Simulation summary

Q: What does r²SCAN+rVV10 give for cubic SnSb3 (Im-3m, cubic)?
A: The E_f is 0.01 eV per atom.

Q: What does PBEsol give for orthorhombic Cu2AuAgSr2Si4 (C222, orthorhombic)?
A: The E_f is -0.42 eV per atom.

Q: What does r²SCAN give for hexagonal SnIn2Pt2Li (P63/mmc, hexagonal)?
A: The E_f is -0.55 eV per atom.

Task: estimate the r²SCAN result for SrCa2Al4 (Immm).
Answer: E_f -0.25 eV per atom